[r2SCAN] TiCuZnAl [Pmmm]: cell volume = 56.92 Å³, number of formula units Z = 1, volume per atom = 14.23 Å³